Q: What does r2SCAN+rVV10 give for the Au(111)–corundum-type In2O3(0001) interface (remark: this method failed a lab check: a work of adhesion's change between two substrates)?
A: The work of separation is 1.11 J/m², the work of adhesion (at most twice the metal's surface energy) is 1.11 J/m² and the contact angle is 95 degrees.

Q: What does r2SCAN+rVV10 give for fcc Cu(100) covered by hexagonal TaSi2(10-11)?
A: The work of separation is 3.22 J/m², the shortest distance across is 2.26 Å and the contact potential is -0.00707 eV.

Q: What does r2SCAN+rVV10 give for the Ir(111)–Li3PO4(010) interface (remark: this method failed a lab check: a work of adhesion's change between two substrates)?
A: The work of separation is 0.750 J/m², the work of adhesion (at most twice the metal's surface energy) is 0.746 J/m² and the contact angle is 138 degrees.

Q: What does r2SCAN+rVV10 give for spinel ZnAl2S4(100) covered by cubic NaF(100)?
A: The work of separation is 0.337 J/m², the shortest distance across is 1.83 Å and the interface dipole is -2.21 eV.

Q: What does r2SCAN+rVV10 give for trigonal InSiTe3(0001) covered by cubic Fe(111) (remark: this method failed a lab check: work of separation)?
A: The work of separation is 2.10 J/m².

Q: What does r2SCAN+rVV10 give for P63mc CdBr2(0001) [4H polytype] on P21/m PbTi3O7(001)?
A: The work of separation is 0.340 J/m², the shortest distance across is 3.04 Å and the interface dipole is -0.574 eV.

Q: What does r2SCAN+rVV10 give for hexagonal SrP(10-10) covered by fcc Au(110) (remark: this method failed a lab check: work of separation)?
A: The work of separation is 2.08 J/m².

Q: What does r2SCAN+rVV10 give for Fm-3m KI(100) on Pmc21 ScAlN2(010) [wurtzite (10-10)]?
A: The work of separation is 0.878 J/m², the shortest distance across is 2.79 Å and the interface dipole is -0.366 eV.

Q: What does r2SCAN+rVV10 give for I4/mcm RbN3(112) on I4/mmm Sm2O2Te(103)?
A: The work of separation is 0.60 J/m², the shortest distance across is 2.57 Å and the interface dipole is -1.81 eV.

Q: What does r2SCAN+rVV10 give for D03 LaMg3(111) covered by tetragonal Zr2Ni(110)?
A: The work of separation is 3.10 J/m², the shortest distance across is 2.60 Å and the contact potential is -0.12 eV.

Task: estimate the r2SCAN+rVV10 result for P-3m1 SrZn2P2(0001) on P-3m1 CaMg2Sb2(0001).
Answer: work of separation 0.86 J/m², shortest distance across 2.68 Å and interface dipole 0.61 eV

Q: What does r2SCAN+rVV10 give for half-Heusler LiZnN(110) covered by TaN(10-10) (P-6m2) (remark: this method failed a lab check: work of separation)?
A: The work of separation is 1.29 J/m².

Task: estimate the r2SCAN+rVV10 result for rhombohedral MnTiO3(10-14) covered by rhombohedral LaAlO3(11-20).
Answer: work of separation 1.93 J/m², shortest distance across 1.91 Å and interface dipole -0.372 eV

Task: estimate the r2SCAN+rVV10 result for cubic SrF2(110) covered by cuprite Cu2O(110).
Answer: work of separation 1.01 J/m², shortest distance across 1.89 Å and interface dipole 1.98 eV

Task: estimate the r2SCAN+rVV10 result for Fm-3m Ir(110) on P-6m2 WC(10-10), fit 2.
Answer: work of separation 5.04 J/m², shortest distance across 1.95 Å and contact potential -0.204 eV

Task: estimate the r2SCAN+rVV10 result for R-3m B13C2(01-15) on I4/mcm Ir3Si(101).
Answer: work of separation 4.01 J/m², shortest distance across 1.93 Å and contact potential -0.735 eV

Task: estimate the r2SCAN+rVV10 result for orthorhombic GeAsSe(001) covered by γ′-Cu3Al(001) (remark: this method failed a lab check: work of separation).
Answer: work of separation 0.62 J/m²

Task: estimate the r2SCAN+rVV10 result for monoclinic TiS3(001) covered by hexagonal NbN(10-10) (remark: this method failed a lab check: work of separation).
Answer: work of separation 0.407 J/m²

Task: estimate the r2SCAN+rVV10 result for cubic Pd16S7(110) covered by orthorhombic Ag3Sn(001).
Answer: work of separation 2.29 J/m² and shortest distance across 2.51 Å

Task: estimate the r2SCAN+rVV10 result for Fm-3m HoTe(100) on Pn-3m Cu2O(111) (remark: this method failed a lab check: work of separation).
Answer: work of separation 2.43 J/m²

Q: What does r2SCAN+rVV10 give for cubic ZrRh3(111) covered by fcc Rh(111)?
A: The work of separation is 5.20 J/m², the shortest distance across is 2.68 Å and the contact potential is 0.61 eV.

Q: What does r2SCAN+rVV10 give for orthorhombic ScAlN2(110) [wurtzite (10-10)] covered by cubic AgSbF6(110)?
A: The work of separation is 1.23 J/m², the shortest distance across is 1.88 Å and the interface dipole is 2.20 eV.

Task: estimate the r2SCAN+rVV10 result for Cc Cu2GeS3(010) on I-42d CuGaS2(110).
Answer: work of separation 1.36 J/m², shortest distance across 2.26 Å and interface dipole 0.307 eV

Task: estimate the r2SCAN+rVV10 result for cubic GaSb(100) covered by cubic TiC(100) (remark: this method failed a lab check: work of separation).
Answer: work of separation 1.09 J/m²

Task: estimate the r2SCAN+rVV10 result for hexagonal InGaO3(0001) covered by trigonal PtSe2(0001) (remark: this method failed a lab check: work of separation).
Answer: work of separation 0.32 J/m²

Task: estimate the r2SCAN+rVV10 result for Na(110) on Al2O3(0001) (corundum structure) (remark: this method failed its lab check).
Answer: work of separation 1.12 J/m², work of adhesion (at most twice the metal's surface energy) 0.53 J/m² and contact angle 0 degrees

Q: What does r2SCAN+rVV10 give for In(101) on Sn-ended SrSnO3(010) (orthorhombic perovskite structure) (remark: this method failed a lab check: a work of adhesion's change between two substrates)?
A: The work of separation is 1.15 J/m², the work of adhesion (at most twice the metal's surface energy) is 1.03 J/m² and the contact angle is 0 degrees.

Q: What does r2SCAN+rVV10 give for hexagonal Ru(10-11) covered by hexagonal YCu5(10-10)?
A: The work of separation is 3.94 J/m², the shortest distance across is 2.43 Å and the contact potential is -1.63 eV.

Q: What does r2SCAN+rVV10 give for Fm-3m KCl(110) on R-3m CsICl2(01-12), fit 2?
A: The work of separation is 0.296 J/m², the shortest distance across is 2.87 Å and the interface dipole is -0.763 eV.

Q: What does r2SCAN+rVV10 give for tetragonal PtS(110) covered by tetragonal SnO2(100)?
A: The work of separation is 1.22 J/m², the shortest distance across is 2.11 Å and the interface dipole is 0.72 eV.

Q: What does r2SCAN+rVV10 give for monoclinic As2Te3(201) covered by cubic GaSb(110)?
A: The work of separation is 0.28 J/m², the shortest distance across is 2.84 Å and the interface dipole is 0.22 eV.

Task: estimate the r2SCAN+rVV10 result for Fd-3m LaPt2(111) on Fm-3m Ir(111).
Answer: work of separation 3.81 J/m², shortest distance across 2.72 Å and contact potential -1.67 eV